DFT results

Na3Pu3SnS8 (R-3m) was studied in DFT-HSE06, where its computed band gap equals 0.71 eV.
Sc2OCl3 (C2/m) was studied in DFT-HSE06, where its computed band gap equals 1.44 eV.
Within DFT-r2SCAN, Y6NiAs2 (P-62m) is found to have a computed band gap of 0.00 eV.
Y2Al3Si2 (C2/m) (-3.6% biaxial strain in the (100) plane) was studied in r2SCAN+SOC, where its computed band gap equals 0.00 eV.
Within N12, Ga3AsBi2 (P4/mmm) (on the lattice of Ga3PBi2) is found to have a computed band gap of 0.00 eV.
La3SbP2 (Immm) was studied in r2SCAN+rVV10, where its computed band gap equals 0.00 eV.
ordered GaP0.5Sb0.5 (R3m) (+2.4% uniaxial strain along [0001]) was studied in DFT-PBEsol, where its computed band gap equals 0.00 eV.
Within DFT-r2SCAN, TlCa3InTe4 (P3m1) is found to have a computed band gap of 1.18 eV.
VBiO5 (C2/c) (+1.5% biaxial strain in the (001) plane, other dimensions held) was studied in DFT-r2SCAN, where its computed band gap equals 1.25 eV.
InGeSe (R-3m) was studied in DFT-HSE06, where its computed band gap equals 0.69 eV.
Ce4RhBr5 (C2/m) was studied in r2SCAN+U, where its computed band gap equals 0.00 eV.
Ba4PoSeI2 (P2/m) was studied in DFT-HSE06, where its computed band gap equals 0.00 eV.